anatase (titanium(IV) oxide), N on the O site complexed with N on the O site
functional: hybrid DFT (HSE06)
remark: a level of N_O–N_O may be missing; shallow levels aren't counted
lowest stable charge state q_min: -2 e

zircon (ZrSiO₄), La on the Zr site complexed with Al on the Si site
functional: hybrid DFT (HSE06)
remark: shallow levels aren't counted
lowest stable charge state q_min: -2 e

B4 zinc monoxide, O-site vacancy complexed with Sn on the Zn site
functional: hybrid DFT (HSE06)
remark: shallow levels aren't counted
lowest stable charge state q_min: 2 e

zinc-blende CdTe (F-43m), Cl on Te's site next to P on Te's site
functional: hybrid DFT (HSE06)
remark: shallow levels aren't counted
lowest stable charge state q_min: 0 e

zinc blende carborundum, H in an interstitial position complexed with a C-site vacancy
functional: hybrid DFT (HSE06)
remark: shallow levels aren't counted
lowest stable charge state q_min: 0 e